First-principles data

- Rb3As (space group P63/mmc): r2SCAN + SOC (remark: The undoped crystal's own electrons and holes change the coefficient by 10 μV/K or more up to 10¹⁹ per cm³ at 300 K, up to 10²⁰ at 600 K and up to 10²¹ at 900 K, and the second set's often at heavier doping and lower temperature too. Those values, of which some even have their sign reversed, hang on the gap, and on giving electrons and holes the same relaxation time. r2SCAN usually makes a gap too narrow. HSE06 gives these bands a gap of 0.39 eV) intrinsic σ/τ at 300 K 0.089 ×10¹⁸ per Ω m s, intrinsic σ/τ at 600 K 1.3 ×10¹⁸ per Ω m s, intrinsic σ/τ at 900 K 3.6 ×10¹⁸ per Ω m s
- pyrochlore Ca$_2$O$_7$Sb$_2$: r2SCAN + SOC (remark: The undoped crystal's own electrons and holes change the coefficient by 10 μV/K or more up to 10¹⁹ per cm³ at 600 K and up to 10²⁰ at 900 K, and the second set's often at heavier doping and lower temperature too. Those values, of which some even have their sign reversed, hang on the gap, and on giving electrons and holes the same relaxation time. r2SCAN usually makes a gap too narrow. HSE06 gives these bands a gap of 1.44 eV) intrinsic σ/τ at 600 K 0.051 ×10¹⁸ per Ω m s, intrinsic σ/τ at 900 K 0.54 ×10¹⁸ per Ω m s
- Al$_3$Mo (space group No. 12): r2SCAN + SOC (remark: The undoped crystal's own electrons and holes change the coefficient by 10 μV/K or more up to 10²⁰ per cm³ at 300 K, up to 10²¹ at 600 K and up to 10²¹ at 900 K, and the second set's often at heavier doping and lower temperature too. Those values, of which some even have their sign reversed, hang on the overlap, and on giving electrons and holes the same relaxation time. HSE06 gives these bands a gap of 0.09 eV) intrinsic σ/τ at 300 K 3.6 ×10¹⁸ per Ω m s, intrinsic σ/τ at 600 K 6.7 ×10¹⁸ per Ω m s, intrinsic σ/τ at 900 K 11 ×10¹⁸ per Ω m s
- AuPS$_4$ (space group No. 2): r2SCAN + SOC (remark: The undoped crystal's own electrons and holes change the coefficient by 10 μV/K or more up to 10¹⁸ per cm³ at 900 K, and the second set's often at heavier doping and lower temperature too. Those values hang on the gap, and on giving electrons and holes the same relaxation time. r2SCAN usually makes a gap too narrow. HSE06 gives these bands a gap of 1.90 eV) intrinsic σ/τ at 600 K 6.1e-05 ×10¹⁸ per Ω m s, intrinsic σ/τ at 900 K 0.0048 ×10¹⁸ per Ω m s